crystal	space group	method	remark	result
akimotoite (magnesium metasilicate)	-	LDA	-	unit cell volume (hexagonal axes) 257.6 Å³; number of formula units Z 6
Ti3InN	Pm-3m	vdW-DF-cx	-	unit-cell volume (Z = 1) 72.51 Å³; volume per atom 14.50 Å³
Pb2BiTaO6	Fm-3m	SevenNet-l3i5 (machine-learned potential)	-	cell volume (Z = 4) 636.5 Å³
BeZnSi2P4	Fmm2	PET-MAD-S 1.6 (machine-learned potential)	-	volume of the unit cell 569.1 Å³; number of formula units Z 4
Mg2Ni3O5	Immm	r2SCAN+U	-	cell volume V (Z = 2) 183.8 Å³
ZrSn2PtSe8	P2/m	HSE06+D3	-	unit cell volume (Z = 1) 309.2 Å³; volume per atom 25.77 Å³
Sc2PN	P4/mmm	rVV10	-	cell volume V (4 atoms) 61.90 Å³
Ca4Sc2Mn2O11	P4/mmm	PBE	not the ground state	unit cell volume 231.8 Å³; number of atoms in the cell 19
PbPtSeTe	R3m	LDA	-	conventional cell volume (hexagonal axes, Z = 3) 290.1 Å³
LaVP2	P4/nmm	r2SCAN+rVV10	-	unit cell volume 170.6 Å³; number of formula units Z 2
ordered Sn0.25Si0.75O2	C2	LDA	-	unit cell volume (24 atoms) 305.7 Å³
YSc4Ni5	P4/mmm	MACE-MPA-0 (machine-learned potential)	-	unit cell volume (Z = 1) 166.8 Å³
PdPb2	P-3m1	r2SCAN	-	unit cell volume (3 atoms) 76.20 Å³
Be3Zn5S8	P3m1	PET-OMat-S (machine-learned potential)	-	volume of the unit cell 289.0 Å³; number of formula units Z 1
Co2PtTe6	P-31m	r2SCAN	-	unit cell volume (9 atoms) 217.5 Å³
Sr2FeO2F2	I4/mmm	HSE06	-	unit cell volume (Z = 2) 208.6 Å³
ScZnInO4	R3m	SevenNet-l3i5 (machine-learned potential)	-	volume of the unit cell (hexagonal axes) 274.9 Å³; number of formula units Z 3
Sc3Ru4Sb	R-3m	r2SCAN	-	unit cell volume (hexagonal axes) 389.0 Å³; number of atoms in the cell 24
Rb2PdC2	P-3m1	r2SCAN	-	conventional cell volume (5 atoms) 132.6 Å³
B1 hafnium monocarbide	-	PET-MAD-S 1.6 (machine-learned potential)	-	volume of the unit cell (Z = 4) 100.0 Å³
Y4Fe3Al16	P4/mmm	r2SCAN	-	cell volume (23 atoms) 408.2 Å³
Co4PdPt3	Cm	PBEsol	-	unit cell volume 206.1 Å³; number of formula units Z 2
EuRu2Ge2	I4/mmm	r2SCAN	-	volume of the conventional unit cell (10 atoms) 185.1 Å³; volume per atom 18.51 Å³
Cd8ZnHg3S2Se10	P1	r2SCAN	-	unit-cell volume (Z = 1) 668.7 Å³